{"compound": "Cu2SF", "space_group": "R-3m", "method": "r2SCAN", "λ at the reflectance dip [nm]": 640, "reflectivity at the dip wavelength [%]": 7}
{"compound": "Ru2AlP", "space_group": "Cmcm", "system": "(100) surface, 4.6 Å film", "method": "PBEsol", "vacuum work function [eV]": 4.44}
{"compound": "Sc2ZrRh5B2", "space_group": "P4/mbm", "method": "r2SCAN", "formation energy [eV/atom]": -0.91}
{"compound": "Y3Ni2Al7", "space_group": "R-3m", "method": "r2SCAN", "real part of the dielectric function at 633 nm": 6.6, "imaginary part of the dielectric function at 633 nm": 22}
{"compound": "Sc4GeTe4", "space_group": "C2/m", "system": "(001)-oriented surface", "method": "r2SCAN", "E_surf [J/m^2]": 0.27}
{"compound": "CdZnS2", "space_group": "Pna21", "system": "In on Cd's site, in the growth that favours it most", "method": "r²SCAN with HSE06 band edges", "remark": "further charges may be stable", "formation energy at the VBM for charge state +1 [eV]": -1.64, "formation energy at the VBM for charge state -1 [eV]": 3.79}
{"compound": "C7H6N4S", "space_group": "P-1", "method": "r²SCAN+rVV10", "energy above hull (E_hull) [meV per atom]": 306, "cohesive energy (E_coh) [eV/atom]": 4.89, "D_calc [g/cm3]": 1.57}
{"compound": "CsLa7Al4Ge4As2Te2", "space_group": "R-3m", "method": "r²SCAN+rVV10", "atomic volume [Å³ per atom]": 27.9}